Simulation summary

Within r²SCAN, Y2Cu2Al (Immm, no. 71) is found to have a real part ε1 of the complex permittivity for 633 nm light of -12 and an Im(ε) at 633 nm of 13.